DFT results

With r2SCAN meta-GGA, we obtain for the (100) surface of Y3MgO in Pm-3m (remark: on the Y2O side of (100), with the saddle 0.06 eV below the gas) a DFT-r2SCAN reaction barrier for H2 dissociation starting from the free molecule and clean surface of 0 eV.

With the study of a molecule's splitting in DFT (r²SCAN, on a path from the gas that only a learned potential relaxed), we obtain for the (20-1) surface plane of La6Ir3Zn in P21/m (remark: on (20−1)) a DFT-r2SCAN reaction barrier for H2 dissociation starting from the free molecule and clean surface of 0 eV.